Simulation summary

orthorhombic potassium magnesium chloride was studied in DFT (r2SCAN), where its formation energy equals -2.21 eV per atom.